At the r2SCAN level, TaWMo [I4mm] shows a product of resistivity and electron mean free path along the least favourable axis of 12.6 ×10⁻¹⁶ Ω m².
According to r2SCAN, Ni5PtZn6 [Cmmm] has a product of resistivity and electron mean free path along the least favourable axis of 14.8 ×10⁻¹⁶ Ω m².
According to r2SCAN, ScCrRu2C [P4/mmm] has a product of resistivity and electron mean free path along the least favourable axis of 40.8 ×10⁻¹⁶ Ω m².
According to r2SCAN, AuGaSn2 [R3m] has a product of resistivity and electron mean free path along the least favourable axis of 10.9 ×10⁻¹⁶ Ω m².
At the r2SCAN level, Ti2NiZn [Pmma] shows a product of resistivity and electron mean free path along the least favourable axis of 38.7 ×10⁻¹⁶ Ω m².
At the r2SCAN level, HfNbCu2Si4 [P4mm] shows a product of resistivity and electron mean free path along the least favourable axis of 101 ×10⁻¹⁶ Ω m².
According to r2SCAN, Sr2Rh3CuGa4 [P-4m2] has a product of resistivity and electron mean free path along the least favourable axis of 27.0 ×10⁻¹⁶ Ω m².
At the r2SCAN+rVV10 level, Y6Te3Se2 [R-3m] shows a product of resistivity and electron mean free path along the least favourable axis of 84.8 ×10⁻¹⁶ Ω m² and a spin polarization P of the electric current of 23 %.
At the r2SCAN level, Ir2Zn5Ga [Immm] shows a product of resistivity and electron mean free path along the least favourable axis of 32.1 ×10⁻¹⁶ Ω m².
At the r2SCAN level, ordered Zr0.75Ti0.25 [P63/mmc] shows a product of resistivity and electron mean free path along the least favourable axis of 16.5 ×10⁻¹⁶ Ω m².
According to r2SCAN, V2ZnAl [P4/mmm] has a product of resistivity and electron mean free path along the least favourable axis of 19.4 ×10⁻¹⁶ Ω m².
At the r2SCAN level, Ba3Ag2Ge2 [C2/m] shows a product of resistivity and electron mean free path along the least favourable axis of 104 ×10⁻¹⁶ Ω m².
At the r2SCAN level, MnRuAs2 [Pmn21] shows a product of resistivity and electron mean free path along the least favourable axis of 36.4 ×10⁻¹⁶ Ω m² and a spin polarization P of the electric current of 53 %.
According to r2SCAN, MgZn2-type TmTc2 has a product of resistivity and electron mean free path along the least favourable axis of 12.2 ×10⁻¹⁶ Ω m².
According to r2SCAN, Eu2Sc2Sn2O [I4/mmm] has a product of resistivity and electron mean free path along the least favourable axis of 190 ×10⁻¹⁶ Ω m² and a spin polarization P of the electric current of -18 %.
According to r2SCAN, YRhP [P-6m2] has a product of resistivity and electron mean free path along the least favourable axis of 29.6 ×10⁻¹⁶ Ω m².
At the r2SCAN level, YScMo2 [P4mm] shows a product of resistivity and electron mean free path along the least favourable axis of 17.8 ×10⁻¹⁶ Ω m².
At the r2SCAN level, Pt5B [P21/c] shows a product of resistivity and electron mean free path along the least favourable axis of 10.7 ×10⁻¹⁶ Ω m².
According to r2SCAN, Sr2Pt2Zn3 [C2/m] has a product of resistivity and electron mean free path along the least favourable axis of 26.4 ×10⁻¹⁶ Ω m².
At the r2SCAN level, Hf4ZnC2N [R-3m] shows a product of resistivity and electron mean free path along the least favourable axis of 39.5 ×10⁻¹⁶ Ω m².
According to r2SCAN, CaAgGa2 [Cmcm] has a product of resistivity and electron mean free path along the least favourable axis of 20.1 ×10⁻¹⁶ Ω m².
According to r2SCAN, BiIrO4 [C2/c] has a product of resistivity and electron mean free path along the least favourable axis of 119 ×10⁻¹⁶ Ω m².
According to r2SCAN+rVV10, BaMgAgSb2 [I-4m2] has a product of resistivity and electron mean free path along the least favourable axis of 41.3 ×10⁻¹⁶ Ω m².
According to r2SCAN, SrRhPdSb2 [P4/nmm] has a product of resistivity and electron mean free path along the least favourable axis of 30.2 ×10⁻¹⁶ Ω m².
According to r2SCAN, Sc5Ru4Al [P4/mmm] has a product of resistivity and electron mean free path along the least favourable axis of 15.9 ×10⁻¹⁶ Ω m².
At the r2SCAN level, Ca4PtIn [C2/c] shows a product of resistivity and electron mean free path along the least favourable axis of 36.7 ×10⁻¹⁶ Ω m².
According to r2SCAN, ordered Y3In0.75Al0.25 [P4/mmm] has a product of resistivity and electron mean free path along the least favourable axis of 32.6 ×10⁻¹⁶ Ω m² and a spin polarization P of the electric current of 5 %.
According to r2SCAN+rVV10, TiV2Te6 [C2/m] has a product of resistivity and electron mean free path along the least favourable axis of 63.2 ×10⁻¹⁶ Ω m² and a spin polarization P of the electric current of -56 %.
At the r2SCAN level, NbFe2Pt3 [P4/mmm] shows a product of resistivity and electron mean free path along the least favourable axis of 55.7 ×10⁻¹⁶ Ω m².
According to r2SCAN, Ir2HfSn [P63/mmc] has a product of resistivity and electron mean free path along the least favourable axis of 17.4 ×10⁻¹⁶ Ω m².
At the r2SCAN level, YbNiGe2 [Immm] shows a product of resistivity and electron mean free path along the least favourable axis of 44.7 ×10⁻¹⁶ Ω m².
At the r2SCAN level, Mn2AlSi [I4/mmm] shows a product of resistivity and electron mean free path along the least favourable axis of 15.6 ×10⁻¹⁶ Ω m².